Simulation summary

According to DFT-r2SCAN, Ru2ZrSi2 (space group I4/mmm) has a unit cell volume of 155.2 Å³, a number of formula units Z of 2 and a volume per atom of 15.52 Å³.
At the DFT (LDA) level, ZnSnO2 (space group P4mm) shows a unit cell volume (Z = 1) of 63.14 Å³ and a volume per atom of 15.78 Å³.
According to DFT (LDA), In8AuAg3 (space group P422) has a unit cell volume (12 atoms) of 251.9 Å³.
According to DFT-PBEsol, MgC2 (space group C2/m) has a unit cell volume (12 atoms) of 142.2 Å³ and a volume per atom of 11.85 Å³.
According to r2SCAN+D4, Cd4BrCl7 (space group Pm) has a unit cell volume of 308.0 Å³ and a number of formula units Z of 1.
According to rVV10, SiGeS4 (space group I41/a) has a unit cell volume of 528.4 Å³, a number of formula units Z of 4 and a volume per atom of 22.02 Å³.
At the MACE-MPA-0+D3(BJ) (machine-learned potential) level, CO2 (space group Fd-3m) shows a unit cell volume of 247.7 Å³ and a number of formula units Z of 8.
At the MACE-MPA-0 (machine-learned potential) level, PtLi3NaO4 (space group Cm) shows a unit cell volume (18 atoms) of 216.7 Å³ and a volume per atom of 12.04 Å³.